[r²SCAN] rhombohedral Sc4CoRh2Ga (R-3m, rhombohedral): shear modulus = 55.9 GPa, modulus of elasticity in tension = 145 GPa, ν = 0.29, mass density = 6.29 g cm⁻³, bulk modulus B = 118 GPa, A^U = 0.03
[r²SCAN] orthorhombic Ni12SiB5 (Immm, orthorhombic): shear modulus = 96.4 GPa, modulus of elasticity in tension = 256 GPa, ν = 0.33, mass density = 8.04 g cm⁻³, bulk modulus B = 250 GPa, A^U = 0.34
[r2SCAN+U] rhombohedral La2CoGaO6 (R-3, rhombohedral): shear modulus = 74 GPa, modulus of elasticity in tension = 197 GPa
[r2SCAN+U] trigonal Ag2CrO2 (P-3m1, trigonal): shear modulus = 41.7 GPa, modulus of elasticity in tension = 114 GPa, ν = 0.36, mass density = 7.61 g cm⁻³, bulk modulus B = 138 GPa, A^U = 5.1
[r²SCAN] clerite (MnSb2S4): shear modulus = 19.1 GPa, modulus of elasticity in tension = 47.2 GPa, ν = 0.24, mass density = 4.38 g cm⁻³, bulk modulus B = 26.7 GPa, A^U = 1.2 [experimental value: density 4.512 g/cm³ (single crystal, 295 K, X-ray density, single-crystal X-ray diffraction)]
[r2SCAN+U] triclinic NiAlW2O8 (P1, triclinic): shear modulus = 96 GPa, modulus of elasticity in tension = 249 GPa
[r²SCAN] orthorhombic BaLu2PdO5 (Pnma, orthorhombic): shear modulus = 60 GPa, modulus of elasticity in tension = 156 GPa
[r²SCAN] hexagonal La3RuAl3Sn2 (P-62m, hexagonal): shear modulus = 41.2 GPa, modulus of elasticity in tension = 103 GPa, ν = 0.25, mass density = 6.21 g cm⁻³, bulk modulus B = 66.2 GPa, A^U = 0.95
[r2SCAN+rVV10] orthorhombic CaBi2O(BO3)2 (Pnma, orthorhombic): shear modulus = 33.7 GPa, modulus of elasticity in tension = 85.5 GPa, ν = 0.27, mass density = 6.55 g cm⁻³, bulk modulus B = 59.9 GPa, A^U = 0.90
[r²SCAN] tetragonal Cu2ZnO4 (I41/a, tetragonal): shear modulus = 56.3 GPa, modulus of elasticity in tension = 150 GPa, ν = 0.33, mass density = 6.30 g cm⁻³, bulk modulus B = 146 GPa, A^U = 0.95
[r²SCAN] hexagonal Ti4GaC2Sb (P-6m2, hexagonal): shear modulus = 96.7 GPa, modulus of elasticity in tension = 238 GPa, ν = 0.23, mass density = 5.92 g cm⁻³, bulk modulus B = 147 GPa, A^U = 0.03
[r²SCAN] orthorhombic Nb11Ru (Immm, orthorhombic): shear modulus = 36.5 GPa, modulus of elasticity in tension = 103 GPa, ν = 0.41, mass density = 8.86 g cm⁻³, bulk modulus B = 186 GPa, A^U = 1.7
[r²SCAN] Pd2AuZn5 (I4/mmm): shear modulus = 33.2 GPa, modulus of elasticity in tension = 91.7 GPa, ν = 0.38, mass density = 10.6 g cm⁻³, bulk modulus B = 131 GPa, A^U = 3.5
[r²SCAN] orthorhombic Ba5Mg2Zn (Pbam, orthorhombic): shear modulus = 8.0 GPa, modulus of elasticity in tension = 20.1 GPa, ν = 0.26, mass density = 3.72 g cm⁻³, bulk modulus B = 13.6 GPa, A^U = 0.17
[r²SCAN] monoclinic Ba2ZnGa (P21/m, monoclinic): shear modulus = 12.8 GPa, modulus of elasticity in tension = 32.8 GPa, ν = 0.28, mass density = 4.94 g cm⁻³, bulk modulus B = 24.5 GPa, A^U = 1.3
[r²SCAN] monoclinic Cr2Co3Ir3 (Pm, monoclinic): shear modulus = 122 GPa, modulus of elasticity in tension = 307 GPa, ν = 0.26, mass density = 14 g cm⁻³, bulk modulus B = 213 GPa, A^U = 0.17
[r²SCAN] monoclinic Lu2Mo4O15 (P21/c, monoclinic): shear modulus = 31.7 GPa, modulus of elasticity in tension = 78.8 GPa, ν = 0.24, mass density = 5.00 g cm⁻³, bulk modulus B = 48.1 GPa, A^U = 0.60
[r²SCAN] LaNi4In6 (I-42m): shear modulus = 54.4 GPa, modulus of elasticity in tension = 137 GPa, ν = 0.26, mass density = 8.20 g cm⁻³, bulk modulus B = 94.0 GPa, A^U = 0.27
[r²SCAN] orthorhombic SrAl2S4 (Cccm, orthorhombic): shear modulus = 25.2 GPa, modulus of elasticity in tension = 62.5 GPa, ν = 0.24, mass density = 2.70 g cm⁻³, bulk modulus B = 38.5 GPa, A^U = 0.59
[r²SCAN] CoNi3 (P63/mmc): shear modulus = 80 GPa
[r2SCAN+rVV10] tetragonal Ba3Sn2O5S2 (I4/mmm, tetragonal): shear modulus = 53 GPa, modulus of elasticity in tension = 133 GPa
[r²SCAN] tetragonal ordered ScGa0.8Al0.2 (P4/mmm, tetragonal): shear modulus = 36.7 GPa, modulus of elasticity in tension = 95.8 GPa, ν = 0.31, mass density = 4.71 g cm⁻³, bulk modulus B = 82.8 GPa, A^U = 6.9
[r2SCAN+rVV10] 1T-Ta2CS2: shear modulus = 51.7 GPa, modulus of elasticity in tension = 127 GPa, ν = 0.23, mass density = 9.08 g cm⁻³, bulk modulus B = 59.0 GPa, A^U = 5.5
[r²SCAN] Ba2CaPt4Zn3 (P-4m2): shear modulus = 15.6 GPa, modulus of elasticity in tension = 43.6 GPa, ν = 0.40, mass density = 9.71 g cm⁻³, bulk modulus B = 67.1 GPa, A^U = 1.7